Computed values

crystal, symmetry, functional, lowest ω_opt(Γ) (< 0 if imaginary) [cm⁻¹], mean linear expansion coefficient α at 300 K [×10⁻⁶ K⁻¹], Grüneisen γ(300 K), constant-pressure heat capacity at 300 K [J/(mol K)], entropy at 298.15 K [J/(mol K)], experimental value
SrCd₂Sb₂, P3̄m1, PET-OMAD-S (machine-learned potential), 42.46, 17.13, 1.517, 125.05, 242.35, -
Heusler ScAg₂In, -, PET-OMAD-S (machine-learned potential), 98.50, 17.57, 2.245, 99.88, 167.16, -
half-Heusler MgPtSb, -, DFT (PBEsol), 136.6, 11.37, 1.818, 73.05, 108.96, -
scheelite-type HfSiO₄, I4₁/a, PET-OMAD-S (machine-learned potential), 146.3, 4.615, 1.164, 100.98, 85.86, HfSiO4 (phase not stated): linear thermal expansion coefficient = 3.24 10⁻⁶/K (298 to 1273 K)